Simulation summary

With r2SCAN, we obtain for Cr$_{3}$Te$_{4}$ (C2/m, no. 12) a total spin moment per formula unit of 10.00 μB. With r²SCAN+D3, we obtain for CuCd(SeO3)2 (P21/c) (remark: in its own antiferromagnetic order) a total spin moment per formula unit of 0.00 μB. Calculations on PdNi$_{2}$Co (P4/mmm, no. 123) with TASK yield a total spin moment per formula unit of 3.66 μB. Calculations on CoRh$_{2}$Ge (Fm$\bar{3}$m, no. 225) with r2SCAN yield a total spin moment per formula unit of 2.94 μB.